Calculated properties

* LiNCO in #148: r²SCAN+D3(BJ) conventional cell volume (hexagonal axes, 72 atoms) 909.9 Å³
* YN (yttrium nitride) in #194: r2SCAN meta-GGA volume of the conventional unit cell (Z = 2) 59.88 Å³